{"compound": "monoclinic nickel palladium chloride (NiPd₂Cl₆)", "space_group": "C2/m", "method": "r2SCAN+U", "formation energy from the elements [eV per atom]": -0.73}
{"compound": "monoclinic cadmium zinc oxide (CdZnO₂)", "space_group": "Cm", "method": "r2SCAN0", "theoretical energy gap [eV]": 2.42}